DFT-r2SCAN predicts that orthorhombic SrIr₂In₃ (space group Cmcm) has a unscreened plasma energy of free electrons of 3.35 eV, a least unscreened plasma energy over polarisations of 2.81 eV, a lowest plasmon of 11.76 eV, a plasmonic quality −ε1/ε2 at 633 nm of 0.22, a sunlight absorbed by an opaque piece of 44 % and a daylight through a 10 nm film of 43 %.
r2SCAN+rVV10 gives amorphous Si79Al21 oxynitride with 62% N (remark: a learned potential made the glass) a density of 2.887 g/cm³, a Young's modulus of 184.380 GPa, a mean coordination of the cations of 4.061, a mean bond length of 1.739 Å and a formation energy of -1.748 eV/atom.
DFT-r2SCAN predicts that tetragonal Rh₃AuAl₄ (space group P4/mmm) has a colour CIELAB (L*) of 77, a colour CIELAB (a*) of 3, a colour CIELAB (b*) of 5 and a colour CIELAB (C*) of 6.
DFT-HSE06 gives the (110) surface of Ta4Ru3Al (space group P4/mmm) (10.6 Å film) a calculated band gap of 0.00 eV.
DFT-r2SCAN gives tetragonal Ca₂PdGa₃Al₄ (space group P4̄m2) an interband ε2 (0.5 eV) of 36, an interband ε2 (0.75 eV) of 32, an interband ε2 (1 eV) of 27, an interband ε2 (1.25 eV) of 17, an interband ε2 (1.5 eV) of 21 and an interband ε2 (2 eV) of 19.
DFT-r2SCAN gives trigonal Ni₃Zn₂Ga (space group P3̄m1) a mean Bader charge (Ni) of -0.27 e, a mean Bader charge (Zn) of 0.26 e and a mean Bader charge (Ga) of 0.30 e.
DFT-r2SCAN predicts that hexagonal YAuSn (space group P6₃mc) has an electrons per atom (filled shells, Y 4d) of 2.1, a band centre from the Fermi level (filled shells, Y 4d) of -3.14 eV, an electrons per atom (filled shells, Au 5d) of 9.6, a band centre from the Fermi level (filled shells, Au 5d) of -5.71 eV, an electrons per atom (filled shells, Sn 5s) of 1.4 and a band centre from the Fermi level (filled shells, Sn 5s) of -8.39 eV.
DFT-r2SCAN predicts that the 121Sb Mössbauer spectrum of CrPt9Sb2 (space group P4/mmm) has an isomer shift against InSb (Sb) of 0.63 mm/s, a quadrupole coupling (Sb) of -0.54 mm/s, a field gradient Vzz (Sb) of 1.22 ×10²¹ V/m² and a field gradient's asymmetry (Sb) of 0.00.
DFT-HSE06 gives tetragonal ZrCuGeSi (space group P4/nmm) a lowest optical phonon at the zone centre (negative if imaginary) of 101.8 cm⁻¹.
r2SCAN with HSE06 band edges gives Y on Ca's site in CaF2 (space group Pnma) (in the growth that favours it most) a formation energy with Fermi level at valence band top (charge +1) of -7.42 eV, a formation energy with Fermi level at valence band top (charge 0) of 1.76 eV, a formation energy with Fermi level at valence band top (charge -1) of 11.19 eV, a formation energy with Fermi level at valence band top (charge -2) of 21.02 eV and a formation energy with Fermi level at valence band top (charge -3) of 31.16 eV.
DFT-HSE06 predicts that the Hᵢ defect in monoclinic Ca₂PtSnO₆ (space group P2₁/c) has a transition level above valence band (+1/0) of 2.27 eV, a transition level below conduction band (+1/0) of 0.48 eV, a transition level above valence band (0/-1) of 2.30 eV and a transition level below conduction band (0/-1) of 0.46 eV.
r2SCAN shifted to the HSE06 gap gives orthorhombic KNbTeO₆ (space group Ima2) a refractive index at long wavelengths of 1.89, an electronic permittivity of 3.58, a refractive index at 589 nm of 1.94, a birefringence at long wavelengths of 0.083, a birefringence at 589 nm of 0.094 and a Abbe number of 27.